Simulation summary

Calculations on Gd2YIrAu2In3 in Amm2, no. 38 with DFT-r2SCAN yield a number of 5p electrons per indium atom in filled states of 2.3 and an E_F-referenced center of mass of the occupied In 5p partial DOS of -2.63 eV.
Calculations on C15H10N2O in P-1 with r2SCAN+rVV10 yield a number of 2p electrons per nitrogen atom in filled states of 3.5 and a VBM-referenced center of mass of the occupied N 2p partial DOS of -3.10 eV.
With r2SCAN+rVV10, we obtain for C10H8N14Zn in P-1 a number of 1s electrons per hydrogen atom in filled states of 0.7 and a VBM-referenced center of mass of the occupied H 1s partial DOS of -6.49 eV.
With DFT-r2SCAN, we obtain for Ca2YRuO6 in Pc, no. 7 a number of 4d electrons per yttrium atom in filled states of 1.2, a VBM-referenced center of mass of the occupied Y 4d partial DOS of -2.95 eV, a number of 4d electrons per ruthenium atom in filled states of 5.5, a VBM-referenced center of mass of the occupied Ru 4d partial DOS of -4.07 eV, a number of 2p electrons per oxygen atom in filled states of 5.0 and a VBM-referenced center of mass of the occupied O 2p partial DOS of -2.46 eV.